Computed values

With r²SCAN with spin–orbit coupling, we obtain for electron carriers in Sc2Ba3O5S in P4/mmm, #123 a highest power factor over relaxation time (300 K) of 4.5 ×10¹⁰ W/(m K² s), a highest power factor over relaxation time (600 K) of 14 ×10¹⁰ W/(m K² s) and a highest power factor over relaxation time (900 K) of 23 ×10¹⁰ W/(m K² s).

With HSE06 with spin–orbit coupling, we obtain for electron carriers in SrBa8B6N12 in Pm-3m, #221 a highest power factor over relaxation time (with a coefficient of at least 100 microvolt per K, 300 K) of 3.1 ×10¹⁰ W/(m K² s) and a highest power factor over relaxation time (with a coefficient of at least 100 microvolt per K, 600 K) of 29 ×10¹⁰ W/(m K² s).

With r²SCAN with spin–orbit coupling, we obtain for mobile holes (h⁺) in SrBaOTe in P4/nmm, #129 a highest power factor over relaxation time (300 K) of 24 ×10¹⁰ W/(m K² s), a highest power factor over relaxation time (600 K) of 55 ×10¹⁰ W/(m K² s) and a highest power factor over relaxation time (900 K) of 78 ×10¹⁰ W/(m K² s).

With HSE06 with spin–orbit coupling, we obtain for electron carriers in AuPdAgF6 in P42nm, #102 a highest power factor over relaxation time (300 K) of 10 ×10¹⁰ W/(m K² s), a highest power factor over relaxation time (600 K) of 24 ×10¹⁰ W/(m K² s) and a highest power factor over relaxation time (900 K) of 35 ×10¹⁰ W/(m K² s).